Q: What does hybrid DFT (HSE06) give for Co3 Cu1 Ni4 (Cm, #8)?
A: The electronic density of states near the Fermi level (within about 0.2 eV) is 0.206 states/eV per atom, the spin polarization ratio near the Fermi energy is -5.23 % and the largest local magnetic moment (spin contribution) is 2.194 μB.